{"compound": "CoPt3Al2", "space_group": "P4mm", "method": "GGA-PBEsol", "cell volume V (6 atoms) [Å³]": 81.35}
{"compound": "CoPtNi", "space_group": "Imm2", "method": "HSE06 hybrid DFT", "conventional cell volume [Å³]": 79.45, "number of atoms in the cell": 6}